First-principles data

Formula, Space group, System, Method, Result
Pt2Mo-type VNi2, Immm, +1.5% shear strain between [010] and [100], HSE06, mean density of states in a window of roughly ±0.2 eV centred on EF 0.601 states/eV per atom; mean magnitude of the group velocity on the Fermi surface 5.015 10⁵ m/s; strain energy 0.987 meV/atom; shear stress σs 1.909 GPa
Au2NbSe, R-3m, -, rVV10, mean density of states in a window of roughly ±0.2 eV centred on EF 0.668 states/eV per atom; mean magnitude of the group velocity on the Fermi surface 3.842 10⁵ m/s
hexagonal RhScGe, #189, -, HSE06, mean density of states in a window of roughly ±0.2 eV centred on EF 0.254 states/eV per atom
rhombohedral Y3N2, #166, -, PBEsol, mean density of states in a window of roughly ±0.2 eV centred on EF 0.650 states/eV per atom